Computed values

CrAlP (I4mm, #107)
functional: HSE
calculated least direct gap: 0.99 eV
calculated band gap with spin-orbit coupling: 0.57 eV

CsUNpO6 (Imma, #74)
functional: r²SCAN
volume: 19.3 Å³ per atom

SrTe2O6 (P312, #149)
functional: r²SCAN
energy of formation: -1.56 eV per atom

Hf2BiSb (P4mm, #99)
functional: r²SCAN
colour CIELAB (L*): 74
colour CIELAB (a*): 0.00
colour CIELAB (b*): 2
colour CIELAB (C*): 2

KSrTaS4 (P21/m, #11)
functional: r2SCAN+rVV10
electrons per atom (filled shells, K 3p): 6.0
band centre from the valence band top (filled shells, K 3p): -12.65 eV
electrons per atom (filled shells, Ta 5d): 3.7
electrons per atom (filled shells, S 3p): 4.8
band centre from the valence band top (filled shells, S 3p): -1.64 eV

PbFe2(P2O7)2 (P-1, #2)
functional: r2SCAN+U
bulk modulus: 79 GPa

SeS (P212121, #19)
functional: r2SCAN+rVV10 and r2SCAN
remark: signs depend on the cell's orientation
piezoelectric stress coefficient (e14): 0.00 C/m²
piezoelectric stress coefficient (e25): -0.02 C/m²
piezoelectric stress coefficient (e36): -0.03 C/m²

AsTeSe (C2/m, #12), electrons
functional: r2SCAN+SOC
remark: The undoped crystal's own electrons and holes change the coefficient by 10 μV/K or more up to 10¹⁸ per cm³ at 300 K, up to 10¹⁹ at 600 K and up to 10²⁰ at 900 K, and the second set's often at heavier doping and lower temperature too. Those values, of which some even have their sign reversed, hang on the gap, and on giving electrons and holes the same relaxation time. r2SCAN usually makes a gap too narrow. HSE06 gives these bands a gap of 0.43 eV
Seebeck coefficient at 300 K (doping 1e+18 per cm³): -359 μV/K
Seebeck coefficient at 300 K (doping 1e+19 per cm³): -216 μV/K
Seebeck coefficient at 300 K (doping 1e+20 per cm³): -132 μV/K
Seebeck coefficient at 300 K (doping 1e+21 per cm³): -51 μV/K

La2Y3ScS9 (P3m1, #156)
functional: GGA-PBEsol
remark: doubtful
mean electron mass: 2.49 electron masses

YCu2Zn5 (Immm)
functional: r²SCAN
states at the Fermi level: 0.39 per eV per atom

MgCuP (Pnma, #62), V(P)
functional: r2SCAN with HSE06 band edges
transition level above valence band (+1/0): 0.46 eV
transition level below conduction band (+1/0): 0.04 eV

AgIn5Se8 (P-42m, #111), In(Se), defect on 4n (0.28, 0.28, 0.88), at its most favourable allowed chemical potentials
functional: r2SCAN+rVV10 with HSE06 band edges
formation energy with Fermi level at valence band top (charge +1): 0.54 eV
formation energy with Fermi level at valence band top (charge 0): 1.69 eV
formation energy with Fermi level at valence band top (charge -1): 2.94 eV

P63/m PrBr3(10-11) on Fd-3m Ge(100)
functional: r2SCAN+rVV10
work of separation: 0.526 J/m²
shortest distance across: 2.68 Å
interface dipole: 0.233 eV

K2TeBr4 (I4/mmm, #139)
functional: TM
volume: 34.1 Å³ per atom

ZrMn3P2 (C2/m, #12)
functional: r²SCAN
resistivity times mean free path along worst axis: 35.6 ×10⁻¹⁶ Ω m²
spin polarisation of current: -10 %

tetragonal CaTiO3, -2.25% uniaxial deformation along [001], cell otherwise fixed
functional: HSE
mean distance to the nearest neighbour: 2.015 Å
shortest distance from O to its first shell of neighbours: 1.895 Å
longest distance from O to its first shell of neighbours: 1.941 Å

Ti3MnC (P4/nmm, #129)
functional: r²SCAN
volume: 13.9 Å³ per atom

HfZrNi (Cm, #8)
functional: r²SCAN
states at the Fermi level: 0.91 per eV per atom

BaPtAuSb2 (P21/m, #11)
functional: r2SCAN+rVV10
states at Fermi level with spin-orbit coupling: 0.48 per eV per atom

Pt3TeSSe4 (P3m1), +1% biaxial strain in the (0001) plane
functional: rVV10
lowest optical phonon at the zone centre (negative if imaginary): 29.28 cm⁻¹

BaNi(SO4)2 (C2/m, #12)
functional: r2SCAN+U
bulk over shear modulus: 1.80
longitudinal sound speed: 5.04 km/s
transverse sound speed: 2.85 km/s
mean sound speed: 3.17 km/s
Debye temperature: 394 K
minimum lattice thermal conductivity: 1.0 W/(m K)

Zn4InGaO7 (P63/mmc, #194)
functional: r²SCAN
highest polar longitudinal frequency: 634 cm-1

Fe4(PO4)3 (C2/c, #15)
functional: r2SCAN+U
electrons per atom (filled shells, Fe 3d): 6.0
band centre from the valence band top (filled shells, Fe 3d): -4.83 eV
electrons per atom (filled shells, P 3p): 1.0
band centre from the valence band top (filled shells, P 3p): -7.10 eV
electrons per atom (filled shells, O 2p): 5.1
band centre from the valence band top (filled shells, O 2p): -4.91 eV

HfTi2Ni2Pd2As4 (Pm)
functional: r²SCAN
calculated band gap with spin-orbit coupling: 0.00 eV

PtSnO4 (I41md, #109)
functional: r²SCAN
bulk modulus: 229 GPa

beta-CuAlCl4
functional: r2SCAN+rVV10
electron mass (along c): 0.40 m_e
electron mass (along a): 0.42 m_e
electron mass (along b): 0.44 m_e

ScCo2SiB (I4mm, #107)
functional: r²SCAN
field gradient Vzz (Sc): -2.28 ×10²¹ V/m²
field gradient's asymmetry (Sc): 0.00
quadrupole coupling size (Sc): 12.1 MHz
highest NQR line (Sc): 2.59 MHz
field gradient Vzz (Co): -0.44 ×10²¹ V/m²
field gradient's asymmetry (Co): 0.58

ZnFeCrO4 (Imma, #74)
functional: r2SCAN+U
rms displacement along one axis at 0 K (Zn): 0.040 Å
rms displacement along one axis at 0 K (Fe): 0.039 Å
rms displacement along one axis at 0 K (Cr): 0.036 Å
rms displacement along one axis at 0 K (O): 0.051 Å

a-Hf0.79Al0.15La0.06O1.9
functional: r2SCAN+rVV10
remark: a learned potential made the glass
harmonic heat capacity (100 K): 0.123 J/(g K)
harmonic heat capacity (150 K): 0.183 J/(g K)
harmonic heat capacity (200 K): 0.230 J/(g K)
harmonic heat capacity (250 K): 0.267 J/(g K)
harmonic heat capacity (300 K): 0.294 J/(g K)
harmonic heat capacity (400 K): 0.329 J/(g K)

B2 TiRe (110) grown on orthorhombic BaPdS2 (110)
functional: r2SCAN+rVV10
shortest distance across: 2.32 Å
interface dipole: 1.82 eV

SrCr5Se8 (Cm, #8)
functional: r²SCAN
resistivity times mean free path along worst axis: 215 ×10⁻¹⁶ Ω m²
spin polarisation of current: 100 %

InGeTe3 (P-31m, #162), (10-11) surface, outermost layer Te, subsurface In, from the bulk band edges
functional: HSE
surface ionization energy: 5.61 eV